CaLa₃Co₃C₃ in Amm2, orthorhombic; DFT-r2SCAN; unit cell volume 413.4 Å³; number of formula units Z 2; volume per atom 20.67 Å³
MgGa in I4₁/a, tetragonal; DFT-r2SCAN; unit cell volume 607.0 Å³; number of atoms in the cell 32
Cs3Cl2Br in Immm; PET-OMat-S+D3(BJ) (machine-learned potential); unit cell volume (Z = 2) 531.9 Å³; volume per atom 44.33 Å³
Li₂VO₂Cl in C2/m, monoclinic; r²SCAN+U; volume of the conventional unit cell (12 atoms) 130.1 Å³; volume per atom 10.84 Å³
ZnS (zinc monosulfide) in P6₃/mmc, hexagonal; DFT-PBE; unit cell volume (Z = 2) 67.44 Å³
CuIn5S8 in F-43m; r²SCAN+rVV10; conventional cell volume (56 atoms) 1222 Å³
Ca₂Au₂Al in C2/c, monoclinic; DFT-r2SCAN; unit cell volume 467.0 Å³; number of formula units Z 4
CsTlIn₂ICl₃ in Pm, monoclinic; DFT-HSE06; volume of the conventional unit cell 328.5 Å³; number of atoms in the cell 8
LiVMoF₆ in P3̄1c, trigonal; r²SCAN+U; volume of the conventional unit cell 209.7 Å³; number of atoms in the cell 18
AuIn₂ in P3̄m1, trigonal; rSCAN; unit-cell volume (Z = 1) 70.54 Å³
Cu₆AlPb in Pmm2, orthorhombic; optB88-vdW; unit cell volume (8 atoms) 113.7 Å³; volume per atom 14.21 Å³
SnSi₇ in Cm, monoclinic; DFT-PBEsol; cell volume V 345.3 Å³; number of formula units Z 2
Ag₂CuIn₂ in I4mm, tetragonal; DFT-r2SCAN; volume of the conventional unit cell 188.1 Å³; number of formula units Z 2
C3Ge2Si in P3m1; GFN1-xTB (tight binding); unit cell volume 71.90 Å³; number of formula units Z 1
Ca₄InBi in P4mm, tetragonal; PET-OMat-S (machine-learned potential); conventional cell volume 205.9 Å³; number of atoms in the cell 6; volume per atom 34.31 Å³
YNiSi in Pnma, orthorhombic; DFT-r2SCAN; unit cell volume (12 atoms) 203.5 Å³; volume per atom 16.96 Å³